NaCoAs [P4/nmm] by r²SCAN => bulk modulus 48 GPa
ZnGa4As4S [R3m] by r²SCAN => bulk modulus 73 GPa
TaIrB [Pnma] by r²SCAN => bulk modulus 323 GPa
NbPt2 [I4/mmm] by HSE => bulk modulus 263 GPa
ordered Ta0.5Nb0.5Zn2 [F-43m] by r²SCAN => bulk modulus 163 GPa
WCo3 [I4/mmm] by r²SCAN => bulk modulus 270 GPa
ZnTiV(PO4)3 [Cc] by r2SCAN+U => bulk modulus 146 GPa
tetraphosphorus nonaoxide [Pnma] by r2SCAN+rVV10 => bulk modulus 38 GPa
ordered FeGa0.25Al0.75 [P4/mmm] by r²SCAN => bulk modulus 141 GPa
In3BiTe4 [I4/mmm] by PET-OMat-S (machine-learned potential) => bulk modulus 33 GPa
RePCl9 [P-1] by r2SCAN+rVV10 => bulk modulus 15 GPa
Pd8PtSb2 [Immm] by r²SCAN => bulk modulus 164 GPa
ScAl2N3 [I-4m2] by GAM => bulk modulus 163 GPa
CrMoSe4 [P-6m2] by r2SCAN+rVV10 => bulk modulus 43 GPa
Tb2FeGa8 [P4/mmm] by r²SCAN => bulk modulus 79 GPa
Hf6ON2 [P-31m] by r²SCAN => bulk modulus 194 GPa
Co3Ni2Al4Si2 [Immm] by r²SCAN => bulk modulus 178 GPa
Zr2ZnSi2 [C2/m] by r²SCAN => bulk modulus 139 GPa
W5B21 [P6_3/m] by r²SCAN => bulk modulus 294 GPa
ordered Sr0.25Ca0.75Si [Pmm2] by r²SCAN => bulk modulus 53 GPa
Ir3MoO8 [Immm] by r²SCAN => bulk modulus 288 GPa
dolomite-type MgSn(BO3)2 by r²SCAN => bulk modulus 154 GPa
Ca3Sc4O9 [R3] by MACE-MPA-0 (machine-learned potential) => bulk modulus 126 GPa
LaAu2In [Pmmn] by r²SCAN => bulk modulus 76 GPa